DFT results

Compound; Space group; System; Functional; Remark; E_form [eV/atom]
Tb2In3Pb3; Pmmm; -; r²SCAN+rVV10; -; -0.5
KNd2NbO6; C2/m; -; r2SCAN; -; -3.2
ilmenite-type MnCoO₃; -; -; r2SCAN; -; -1.7
Ga₂AgLiTe₄; I4̄, #82; -; r²SCAN+rVV10; -; -0.5
Al₂₀Cr₂U; Fd3̄m, #227; -; r2SCAN; -; -0.1
Ni₆Pt₄YLa; Immm, #71; -; PBEsol; -; -0.5
PtAgAuZn; P4mm; -; r2SCAN; -; -0.3
Ir₄ZrMg₃; P4/mmm, #123; -; PBEsol; -; -0.5
Fe₂NaF₆; P4₂nm, #102; -; r²SCAN+U; -; -2.7
EuP₆N₁₂H₄; Fmm2, #42; -; r2SCAN; -; -0.7
AgCuNi₁₂Rh₂; Cmmm, #65; -; SevenNet-0 (machine-learned potential); -; 0.1
Au₃V₄Nb₂C₃; C2/c, #15; -; r2SCAN; -; -0.4
ZnMgS₂; Pmc2₁, #26; -; r2SCAN; -; -1.3
ThOsH6; R-3m; -; LDA; -; -0.6
PtHfS₄; C2/m, #12; two-dimensional structure, 1 layer; MS-B86bl; doubtful: it includes the strain energy of another functional's geometry; -0.9
Ga₂Zn₃Ag₃; C2/m, #12; -; r2SCAN; -; 0.0
Ti2Ta3WC3; P3m1; -; LDA; -; -0.6
Y3Cu4Sn4; Immm; -; r²SCAN+rVV10; -; -0.6
MoCuO₂; R3̄m, #166; -; r²SCAN+U; -; -1.4
Ga₆In₂Se₇S; Cm, #8; -; PET-OMat-S+D3(BJ) (machine-learned potential); -; -0.5
MnHf₂Si₂; P4/mbm, #127; -; r2SCAN; -; -0.7
Sn₂GaPd₄; P1, #1; -; r2SCAN; -; -0.5
Cs₃ScAs₂O₈; P3̄m1, #164; -; r2SCAN; -; -2.2
Sr3MnAs3; Pnma; -; r²SCAN+rVV10; -; -1.2